Computed values

| crystal | method | remark | Cahill-Pohl minimum thermal conductivity at 300 K [W/(m K)] | Cahill-Pohl minimum thermal conductivity at high temperature [W/(m K)] | longitudinal speed of sound [km/s] | transverse speed of sound [km/s] |
|---|---|---|---|---|---|---|
| amorphous Ta0.58Bi0.25Zn0.09Al0.08O2.04 | r²SCAN+rVV10 | a learned potential made the glass | 0.73 | 0.78 | 3.88 | 2.12 |
| amorphous La50Ta50 oxide | r²SCAN+rVV10 | a learned potential made the glass | 0.73 | 0.79 | 4.19 | 2.14 |
| amorphous silicon aluminum zirconium oxynitride (Al/(Si+Al+Zr) = 0.12, Zr/(Si+Al+Zr) = 0.09, N/(N+O) = 0.66) | r²SCAN+rVV10 | a learned potential made the glass | 1.4 | 2.0 | 8.52 | 4.87 |
| amorphous Si0.89Ba0.11O1.89 | r²SCAN+rVV10 | a learned potential made the glass | 0.88 | 0.97 | 4.78 | 2.90 |
| amorphous Se0.49Ge0.23Sb0.22In0.06 | r²SCAN+rVV10 | a learned potential made the glass; its conductivities tend to be high | 0.33 | 0.33 | 2.65 | 1.47 |
| amorphous Hf0.55Y0.36Al0.09O1.78 | r²SCAN+rVV10 | a learned potential made the glass | 0.92 | 1.0 | 4.90 | 2.59 |
| amorphous aluminum hafnium oxynitride (Hf/(Al+Hf) = 0.44, N/(N+O) = 0.5) | r²SCAN+rVV10 | a learned potential made the glass | 1.1 | 1.3 | 5.85 | 3.09 |
| amorphous hafnium silicon oxynitride (Si/(Hf+Si) = 0.12, N/(N+O) = 0.5) | r²SCAN+rVV10 | a learned potential made the glass | 0.95 | 1.1 | 4.92 | 2.62 |
| amorphous Al0.76Y0.12Zr0.12O1.56 | r²SCAN+rVV10 | a learned potential made the glass | 1.3 | 1.6 | 7.24 | 3.85 |
| amorphous In0.76Sn0.17Hf0.07O1.62 | r²SCAN+rVV10 | a learned potential made the glass | 0.87 | 0.96 | 4.84 | 2.40 |
| amorphous Hf74Al18La8 oxynitride with 25% N | r²SCAN+rVV10 | a learned potential made the glass | 0.91 | 1.0 | 4.80 | 2.55 |
| amorphous GeSe4 | r²SCAN+rVV10 | a learned potential made the glass; its conductivities tend to be high | 0.23 | 0.23 | 2.04 | 1.06 |
| amorphous Si90B10 oxide | r²SCAN+rVV10 | a learned potential made the glass | 0.99 | 1.1 | 5.62 | 3.33 |
| amorphous Ti0.51Pb0.4Nb0.09O1.65 | r²SCAN+rVV10 | a learned potential made the glass | 0.67 | 0.71 | 3.77 | 1.93 |
| amorphous 35.1GeO2·17In2O3·33.9SnO2·14ZnO | r²SCAN+rVV10 | a learned potential made the glass | 0.91 | 1.0 | 4.95 | 2.54 |
| amorphous Hf78Sc22 oxide | r²SCAN+rVV10 | a learned potential made the glass | 0.94 | 1.1 | 4.96 | 2.56 |